HSE06 gives Be₄TeSe₃ (space group I4̄2m) a computed band gap of 3.09 eV.